Formula; Symmetry; Case; Theory; Remark; Defect formation energy E^f for a mid-gap Fermi level [eV]
Te2SO7; Pmn21, orthorhombic; C replacing O, at (0, 0.36, 0.22) on Wyckoff site 2a, growth optimized to form this defect; r2SCAN+rVV10 with HSE06 band edges; The perfect crystal gains by a distortion that a defect or a carrier set off in another calculation, so it is probably unstable at 0 K, and these numbers are for the undistorted form; 4.32